compound & symmetry & functional & result \\
\hline
IrCuAl4 & P4/mmm & PET-OMAD-S (machine-learned potential) & unit cell volume (6 atoms) 98.72 Å³ \\
ordered Mg0.75Zn0.25O & Cmmm & DFT-PBE & unit cell volume 156.0 Å³; number of atoms in the cell 16 \\
CaY2Pt3 & P4/mmm & DFT-PBEsol & unit cell volume (Z = 1) 123.7 Å³ \\
USn & I41/amd & MACE-MPA-0 (machine-learned potential) & unit cell volume 197.2 Å³; number of atoms in the cell 8 \\